{"compound": "orthorhombic RbLaZnSe3", "space_group": "Cmcm", "method": "r2SCAN+rVV10", "occupation n_4p per Rb atom": 6.0, "mean energy of the filled rubidium 4p states measured from the valence band edge [eV]": -10.12, "occupation n_5d per La atom": 1.8, "occupation n_4f per La atom": 0.2, "mean energy of the filled lanthanum 4f states measured from the valence band edge [eV]": -0.74, "occupation n_3d per Zn atom": 10}
{"compound": "PbOsBr6", "space_group": "C2/c", "method": "r2SCAN+rVV10", "energy above hull (E_hull) [meV per atom]": 6, "cohesive energy (E_coh) [eV per atom]": 3.10, "crystal density [g cm⁻³]": 6.32, "E_form (SOC) [eV per atom]": -0.496}
{"compound": "monoclinic Mn2VSe4", "space_group": "C2/m", "method": "r2SCAN + SOC", "magnetocrystalline anisotropy K [MJ/m³]": 0.10, "E_MAE [meV per magnetic atom]": 0.030, "magnetocrystalline anisotropy field μ₀H_A [T]": 0.29, "magnetic hardness parameter": 0.40, "theoretical (BH)_max [kJ/m³]": 139, "spin magnetization [T]": 0.90}
{"compound": "monoclinic Ag3Ga3Al2", "space_group": "C2/m", "method": "r2SCAN", "DOS at E_F [per eV per atom]": 0.28}
{"compound": "Sn2P2Se6", "space_group": "P21/c", "system": "(010) surface, ending in Se over half a plane of Se and Sn", "method": "r2SCAN+rVV10", "tensile surface stress τ averaged over in-plane directions [N/m]": 0.2}
{"compound": "trigonal NaSrVF6", "space_group": "P312", "method": "r2SCAN+U", "principal EFG component V_zz at the F site [×10²¹ V/m²]": 5.97, "fluorine electric field gradient (EFG) asymmetry parameter": 0.23}
{"compound": "beta-silicon nitride", "system": "nitrogen vacancy defect next to germanium on the silicon site", "method": "HSE06", "complex binding energy (positive if bound) for Fermi energy at the valence band edge [eV]": 0.24, "complex binding energy (positive if bound) for Fermi energy at mid-gap [eV]": 1.17, "complex binding energy (positive if bound) for Fermi energy at the conduction band edge [eV]": 0.09, "complex binding energy (positive if bound) for neutral defects [eV]": 1.17}
{"compound": "trigonal Sr3Ga3Ge2NbO14", "space_group": "P321", "system": "at 300 K", "method": "r2SCAN", "phonon thermal conductivity [W/m-K]": 1.8, "k_L (no isotope scattering) [W/m-K]": 1.9, "lattice thermal conductivity of a polycrystal with 100 nm grains [W/m-K]": 1.6, "phonon thermal diffusivity [mm²/s]": 0.80, "volumetric specific heat at constant volume [MJ/(m³ K)]": 2.32, "anharmonic phonon line width in % of frequency (heat-capacity-weighted average)": 3.1}
{"compound": "trigonal BaInGaF6", "space_group": "P3m1", "system": "fluorine vacancy defect, site 3d at 0.51 0.49 0.9, in the growth that favours it most", "method": "r2SCAN with HSE06 band edges", "formation energy with the Fermi level at midgap [eV]": 1.48}
{"compound": "trigonal SrZn2As2", "space_group": "P-3m1", "system": "zinc-on-strontium antisite defect", "method": "r2SCAN with HSE06 band edges", "remark": "further charges may be stable", "charge-state transition level (2-/0) referenced to the VBM [eV]": 1.00, "charge-state transition level (2-/0) under the CBM [eV]": 0.14}
{"compound": "triclinic C14H14MnN10", "space_group": "P-1", "method": "r2SCAN+rVV10", "energy above hull (E_hull) [meV per atom]": 278, "cohesive energy (E_coh) [eV per atom]": 4.87, "crystal density [g cm⁻³]": 1.65}
{"compound": "rhombohedral CdAlSbS", "space_group": "R3m", "method": "HSE06 + SOC", "undoped Seebeck coefficient at 600 K in the density-of-states scattering model [uV/K]": -568, "undoped Seebeck coefficient at 900 K in the density-of-states scattering model [uV/K]": -420}